{"compound": "orthorhombic RuB2", "method": "r2SCAN", "volume of the conventional unit cell [Å³]": 53.78, "number of formula units Z": 2, "volume per atom [Å³]": 8.964}
{"compound": "Pt7Co intermetallic", "space_group": "I4/mmm, #139", "method": "EAM (force field)", "remark": "not the ground state", "unit cell volume (16 atoms) [Å³]": 231.9}
{"compound": "Sm6Cu16Al7 intermetallic", "space_group": "Fm-3m, #225", "method": "r2SCAN", "volume of the conventional unit cell (Z = 4) [Å³]": 1904}
{"compound": "KNpGeO5", "space_group": "C2/c", "method": "r2SCAN", "unit cell volume (32 atoms) [Å³]": 502.4, "volume per atom [Å³]": 15.70}
{"compound": "La4AuO4I3", "space_group": "Amm2", "method": "r2SCAN+rVV10", "volume of the unit cell [Å³]": 580.1, "number of formula units Z": 2}
{"compound": "vanadium manganese arsenide VMnAs", "space_group": "P4/nmm, #129", "method": "N12", "volume of the unit cell [Å³]": 74.84, "number of atoms in the cell": 6}
{"compound": "yttrium thorium phosphide Y3ThP4", "space_group": "Pm-3m, #221", "method": "r2SCAN", "unit-cell volume [Å³]": 189.1, "number of atoms in the cell": 8}
{"compound": "Ru5NiCu4", "space_group": "P3m1", "method": "r2SCAN", "remark": "doubtful", "unit cell volume [Å³]": 127.4, "number of atoms in the cell": 10}
{"compound": "Ti4NbMo3Fe4", "space_group": "P2/m", "method": "r2SCAN", "volume of the conventional unit cell [Å³]": 175.1, "number of atoms in the cell": 12, "volume per atom [Å³]": 14.59}
{"compound": "RbBa2Bi2O7", "space_group": "I4mm", "method": "r2SCAN", "conventional cell volume [Å³]": 412.1, "number of atoms in the cell": 24, "volume per atom [Å³]": 17.17}
{"compound": "lithium manganese fluoride LiMnF4", "space_group": "P2_1/c, #14", "method": "r2SCAN", "unit-cell volume [Å³]": 130.2, "number of atoms in the cell": 12}
{"compound": "Mo5As4", "space_group": "I4/m", "method": "r2SCAN", "conventional cell volume (18 atoms) [Å³]": 304.9, "volume per atom [Å³]": 16.94}
{"compound": "Pt8Cu intermetallic", "space_group": "I4/mmm, #139", "method": "PET-OMat-S (machine-learned potential)", "conventional cell volume (Z = 2) [Å³]": 274.0, "volume per atom [Å³]": 15.22}
{"compound": "BaLiPt intermetallic", "space_group": "P4/nmm, #129", "method": "LDA", "unit cell volume [Å³]": 137.5, "number of formula units Z": 2}
{"compound": "ScSbO4", "space_group": "Cmmm, #65", "method": "MACE-MPA-0 (machine-learned potential)", "unit cell volume [Å³]": 147.5, "number of formula units Z": 2}
{"compound": "Sc2Cd3MgLi2Te8", "space_group": "C2, #5", "method": "PBEsol", "unit cell volume [Å³]": 1064, "number of atoms in the cell": 32}